| Compound | Symmetry | Method | Result |
|---|---|---|---|
| LiCuO | I4/mmm, tetragonal | PET-OMAD-S (machine-learned potential) | conventional cell volume 267.4 Å³; number of atoms in the cell 24 |
| Rb2PbGeBr6 | Pc, monoclinic | PBE | conventional cell volume (Z = 2) 774.6 Å³ |
| MgTiRhTl | F-43m, cubic | PBEsol | conventional cell volume (Z = 4) 267.9 Å³ |
| CuPt-ordered In2PAs | - | r2SCAN+D3(BJ) | conventional cell volume (hexagonal axes) 319.2 Å³; number of formula units Z 3 |
| cotunnite-type SrH2 | Pnma | r2SCAN+rVV10 | conventional cell volume (12 atoms) 175.7 Å³ |
| SrSnO3 | Imma, orthorhombic | MACE-MPA-0 (machine-learned potential) | conventional cell volume 274.8 Å³; number of atoms in the cell 20; volume per atom 13.74 Å³ |
| Ni2Fe3 | Immm, orthorhombic | MACE-MPA-0 (machine-learned potential) | conventional cell volume 115.3 Å³; number of formula units Z 2 |
| C10H10Cl2HgN6O2 | P-1, triclinic | optPBE-vdW | conventional cell volume 354.8 Å³; number of formula units Z 1 |
| YNb3Al8 | R3m, rhombohedral | MACE-MPA-0 (machine-learned potential) | conventional cell volume (hexagonal axes) 611.1 Å³; number of formula units Z 3 |
| Pb2BiTaO6 | I4/m | PBE | conventional cell volume 308.0 Å³; number of atoms in the cell 20; volume per atom 15.40 Å³ |
| La16YNi7Ir8O48 | P-1, triclinic | r2SCAN+U | conventional cell volume 1011 Å³; number of formula units Z 1 |
| LaMgAuSi2 | I-4m2, tetragonal | r2SCAN | conventional cell volume 199.6 Å³; number of atoms in the cell 10 |
| AgCuCrF6 | C2/c, monoclinic | r2SCAN+U | conventional cell volume 491.8 Å³; number of formula units Z 4 |
| Sc5YN6 | C2/m, monoclinic | r2SCAN | conventional cell volume 286.4 Å³; number of formula units Z 2; volume per atom 11.93 Å³ |
| Sr2Ba2Mg2P2BiSb | Cm, monoclinic | r2SCAN | conventional cell volume (Z = 2) 660.3 Å³; volume per atom 33.02 Å³ |
| BiAlCl6 | R-3, rhombohedral | r2SCAN | conventional cell volume (hexagonal axes) 587.7 Å³; number of formula units Z 3 |
| NbTa4Mo | P3m1 | PBEsol | conventional cell volume (Z = 1) 103.1 Å³ |
| AgTlTe | Cmcm, orthorhombic | PBEsol | conventional cell volume (12 atoms) 318.6 Å³; volume per atom 26.55 Å³ |
| HgCdO2 | C2/m, monoclinic | r2SCANh | conventional cell volume 128.1 Å³; number of atoms in the cell 8 |
| PtAu | Pm-3m, cubic | r2SCAN | conventional cell volume (Z = 1) 32.92 Å³ |
| CaIrSiO5 | C2/c, monoclinic | r2SCAN | conventional cell volume 369.9 Å³; number of formula units Z 4; volume per atom 11.56 Å³ |
| SrAg2SiTe4 | I222 | WC | conventional cell volume 473.1 Å³; number of formula units Z 2 |
| BeHg2Zn2Se5 | I-4m2, tetragonal | r2SCAN | conventional cell volume (Z = 2) 479.6 Å³ |
| Y2VRu3 | Cmmm, orthorhombic | r2SCAN | conventional cell volume (24 atoms) 418.3 Å³ |
| Pd3V2O8 | R-3m, rhombohedral | r2SCAN+U | conventional cell volume (hexagonal axes) 520.6 Å³; number of atoms in the cell 39 |
| Bi2ICl | C2/m, monoclinic | r2SCAN+rVV10 | conventional cell volume (16 atoms) 564.2 Å³ |
| PtHf2Se4S2 | P3m1, trigonal | r2SCAN+D4 | conventional cell volume (Z = 1) 212.6 Å³ |
| hexagonal Na3Bi | P6_3/mmc, hexagonal | PET-OMAD-S (machine-learned potential) | conventional cell volume (Z = 2) 245.0 Å³ |
| ZrHfNb2N4 | P-6m2, hexagonal | r2SCAN | conventional cell volume 89.62 Å³; number of formula units Z 1 |
| Li10Mg3Zn7N10 | P-4m2 | r2SCAN | conventional cell volume 292.5 Å³; number of formula units Z 1 |
| Ca4PdIn3 | P4/mmm, tetragonal | r2SCAN | conventional cell volume (Z = 1) 211.6 Å³ |
| HfAu2 | I4/mmm, tetragonal | r2SCAN | conventional cell volume (6 atoms) 110.0 Å³ |